First-principles data

| compound | space group | system | functional | remark | result | experiment |
|---|---|---|---|---|---|---|
| monoclinic Ag3IrF7 (silver iridium fluoride) | Cm | - | DFT-r2SCAN | - | minimum Ir–F interatomic distance 1.92 Å; minimum Ag–F interatomic distance 2.20 Å | - |
| BiAlO3 (11-20) (R3c) on a LaAlO3 (10-14) (R-3c) substrate | - | - | r2SCAN+rVV10 with HSE06 band edges | - | valence band offset ΔEv (positive if lower in LaAlO3) 0.267 eV; conduction band offset ΔEc (positive if lower in LaAlO3) -1.30 eV | - |
| orthorhombic LiLa2HO3(101) | Immm | top layer a half-occupied layer of LiO, then O | DFT-r2SCAN | - | out-of-plane displacement of outer lithium atoms (positive away from the slab centre) 0.15 Å; out-of-plane displacement of outer oxygen atoms (positive away from the slab centre) -0.09 Å | - |
| tetragonal zinc orthogermanate (Zn2GeO4) | P4122 | mobile electrons | HSE06 with spin–orbit coupling | - | Seebeck coefficient at 600 K and a carrier concentration of 1e+18 cm⁻³ -419 μV/K; Seebeck coefficient at 600 K and a carrier concentration of 1e+19 cm⁻³ -228 μV/K; Seebeck coefficient at 600 K and a carrier concentration of 1e+20 cm⁻³ -78 μV/K | - |
| orthorhombic intermetallic Ca2LaPt | Pnma | - | DFT-r2SCAN | - | total spin moment (SOC included) 0.39 μB per formula unit | - |
| orthorhombic MgGaF5 (magnesium gallium fluoride) | C2221 | magnesium self-interstitial (Mg_i), optimal growth conditions for forming the defect | r2SCAN with HSE06 band edges | further charges may be stable | charge-state +2 formation energy (EF at the VB maximum) -9.67 eV; charge-state +1 formation energy (EF at the VB maximum) -4.05 eV | - |
| monoclinic K2Cd2IrO6 (potassium cadmium iridium oxide) | C2/m | - | DFT-r2SCAN | - | hole effective mass along [100] 1.3 m_0; effective mass of holes in the b direction 3.7 m_0 | - |
| Ba2CuGa3Al4 | P-4m2 | - | DFT-r2SCAN | - | 400–700 nm absorption cross section per volume of a sphere in water in the small-particle limit 12 μm²/μm³; 700–1350 nm absorption cross section per volume of a sphere in water in the small-particle limit 5.6 μm²/μm³ | - |
| Mg2ZrSnO6 | R3 | - | DFT-r2SCAN | signs depend on the cell's orientation | linear EO (Pockels) coefficient r33 3.83 pm/V; linear EO (Pockels) coefficient r13 -2.05 pm/V; linear EO (Pockels) coefficient r22 -1.11 pm/V; linear EO (Pockels) coefficient r11 0.56 pm/V; linear EO (Pockels) coefficient r41 0.38 pm/V; linear EO (Pockels) coefficient r51 0.18 pm/V | - |
| triclinic strontium cobalt tungstate (Sr2CoWO6) | P-1 | (01-2)-oriented surface, top layer O, then O | r2SCAN+U | - | calculated electronic band gap of the surface 2.29 eV | - |
| Ba3SrO4 | Cmmm | - | DFT-r2SCAN | - | strontium electric field gradient (Vzz) 1.51 ×10²¹ V/m²; (Vxx − Vyy)/Vzz at the Sr site 0.32; magnitude of CQ(Sr) 11.1 MHz; highest Sr NQR frequency 1.84 MHz | - |
| MgZr2C | P63/mmc | - | DFT-r2SCAN | - | lightness (L*) 68; CIELAB red-green coordinate a* 10; CIELAB b* -1; C* 10 | - |
| rhombohedral SrLaON | R3m | - | DFT-r2SCAN | - | stiffness coefficient c11 190 GPa; stiffness coefficient c12 71.9 GPa; stiffness coefficient c13 60.5 GPa; stiffness coefficient c33 170 GPa; stiffness coefficient c44 47.3 GPa; stiffness coefficient c14 -9.0 GPa | - |
| tetragonal ferrous niobate (FeNb2O6) | P42/mnm | - | DFT-HSE06 | - | largest absolute integrated magnetization in any Fe atomic sphere 3.50 μ_B | FeNb2O6 (Pbcn): ordered moment 3.87 μB (for Fe, 4.2 K) |
| tetragonal Cs2OsBr2Cl4 | I4/mmm | - | r2SCAN+rVV10 | - | calculated electronic band gap 0.39 eV | - |
| Sc3Zr3CuTe2 | P-62m | - | DFT-r2SCAN | - | real permittivity ε′ at 633 nm 1.1; imaginary relative permittivity (2nk) at 633 nm 22 | - |
| tetragonal Ba2Lu2O5 (barium lutetium oxide) | P4/mmm | (001) in-plane biaxial strain of +1.5% | DFT-HSE06 | - | calculated electronic band gap 3.43 eV | - |
| AlSb (110) (F-43m) on an InP (110) (F-43m) substrate | - | - | r2SCAN+rVV10 with HSE06 band edges | - | valence band offset ΔEv (positive if lower in InP) 0.736 eV; conduction band offset ΔEc (positive if lower in InP) 0.908 eV | - |
| C49 hafnium digermanide | - | - | PBEsol with spin–orbit coupling | - | Drude plasma frequency in the a direction 3.9 eV; plasma energy ħω_p in the b direction 2.4 eV; c-axis plasma frequency 3.8 eV | - |
| C24H37AuCl4O10 | P-1 | - | r2SCAN+rVV10 shifted to the HSE06 gap | - | calculated absorption onset relative to the band gap 1.40 eV; direct optical absorption onset E_onset at 10 μm⁻¹ 4.72 eV; α_dir(589 nm) 0.12 per μm; photovoltaic efficiency limit of a 0.5 μm film from direct optical transitions 6.4 % | - |
| cubic intermetallic HfNi5 | F-43m | - | DFT-r2SCAN | - | magnetization M 0.24 μB/atom | - |
| KLiMnCl6 | P312 | (11-20) surface, 9.3 Å film | DFT-r2SCAN | doubtful: the cell's symmetry or starting geometry may have kept it from a lower structure | surface ionization potential (IP) 7.24 eV | - |
| monoclinic In2B5N7 | Cm | cadmium at the indium position (Cd_In) (site 2 of 2), 16.7% Cd substitution | DFT-PBEsol | doubtful | total magnetic moment per cell 0.333 μ_B; largest atomic spin magnetic moment 0.068 μ_B | - |
| cubic intermetallic Re3Ga | Fm-3m | - | DFT (LDA) | - | formation energy per atom 0.24 eV/atom | - |